orthorhombic Cr2Mo3O12 was studied in r2SCAN+DMFT on the frontier bands at 600 K, paramagnetic, where its gap of the paramagnet by DMFT on the frontier bands equals 3.7 eV and its lasting local moment by DMFT on the frontier bands equals 3 μB.

Within r2SCAN+rVV10, FrTlO (C2/m) is found to have a field gradient Vzz (Fr) of 10.7 ×10²¹ V/m², a field gradient's asymmetry (Fr) of 0.81, a field gradient Vzz (Tl) of -32.8 ×10²¹ V/m², a field gradient's asymmetry (Tl) of 0.34, a field gradient Vzz (O) of -2.39 ×10²¹ V/m² and a field gradient's asymmetry (O) of 0.43.

Within r2SCAN meta-GGA, α-LiAlH4 (P2_1/c) is found to have a field gradient Vzz (Li) of 0.043 ×10²¹ V/m², a field gradient's asymmetry (Li) of 0.51, a quadrupole coupling size (Li) of 0.041 MHz, a highest NQR line (Li) of 0.021 MHz, a field gradient Vzz (Al) of 0.99 ×10²¹ V/m² and a field gradient's asymmetry (Al) of 0.33.

Within r2SCAN with HSE06's shift, a-Ge18Sb34Te23Se25 (at.%) (remark: a learned potential made the glass; this method failed a lab check: Tauc gap, between like materials) is found to have a calculated Tauc gap of 0.604 eV.

Within r2SCAN+rVV10, a-TiO2–HfO2–La2O3 (57.1 mol% TiO2, 28.6 mol% HfO2, 14.3 mol% La2O3) (remark: a learned potential made the glass) is found to have a mean Born charge (Hf) of 5.15 e, a mean Born charge (La) of 4.40 e, a mean Born charge (O) of -2.54 e and a mean Born charge (Ti) of 4.72 e.

La3InSn4 (Fmm2) was studied in r2SCAN meta-GGA, where its states at the Fermi level per eV per atom of its element (La 5d) equals 0.17, its states at the Fermi level per eV per atom of its element (La 4f) equals 0.048, its states at the Fermi level per eV per atom of its element (In 5s) equals 0.018, its states at the Fermi level per eV per atom of its element (In 5p) equals 0.073, its states at the Fermi level per eV per atom of its element (Sn 5s) equals 0.013 and its states at the Fermi level per eV per atom of its element (Sn 5p) equals 0.13.

Within MACE-MPA-0 (machine-learned potential), Mg2SiGeO6 (Amm2) (2/2 superlattice) is found to have a formation energy of -2.4 eV per atom.

Within HSE06 hybrid DFT, a pair made of Y incorporated on the Zr sublattice and Ti incorporated on the Hf sublattice (Y_{Zr}–Ti_{Hf}) in HfZrO4 (Pc) (compositionally ordered alloy) (remark: the host may rearrange around Ti_Hf–Y_Zr(+1); the host may rearrange around Ti_Hf(+2); the host may rearrange around Y_Zr(+1)) is found to have a binding energy (positive if they attract) (Fermi level at the host's own trapped hole's level) of 0.18 eV.